Calculated properties

[r²SCAN+rVV10 with HSE06 band edges] ordered GeSe₀.₇₅S₀.₂₅ (P1̄), sulfur on the selenium site (S_Se), 2i site at (0.3, 0.81, 0.85), under the growth conditions most favorable for the defect: formation energy with Fermi level at valence band top (charge 0) = 0.00 eV
[r²SCAN with HSE06 band edges] ZnP₂S₆ (C2/c), nitrogen substituting for sulfur (N_S), Wyckoff position 8f (0.15, 0.44, 0.58), at the chemical potential limit most favorable to the defect (remark: further charges may be stable): formation energy with Fermi level at valence band top (charge 0) = 1.84 eV, formation energy with Fermi level at valence band top (charge -1) = 2.64 eV
[r²SCAN+rVV10 with HSE06 band edges] InGeTe3 (P-31m), As on Te's site, in the growth that favours it most (remark: further charges may be stable): formation energy with Fermi level at valence band top (charge +3) = 1.07 eV, formation energy with Fermi level at valence band top (charge +2) = 0.79 eV, formation energy with Fermi level at valence band top (charge +1) = 1.07 eV, formation energy with Fermi level at valence band top (charge -1) = 1.37 eV
[r²SCAN with HSE06 band edges] Rb2TbYO4 (P-3m1), Mg on Tb's site, in the growth that favours it most: formation energy with Fermi level at valence band top (charge +1) = 1.29 eV, formation energy with Fermi level at valence band top (charge 0) = 1.79 eV, formation energy with Fermi level at valence band top (charge -1) = 3.10 eV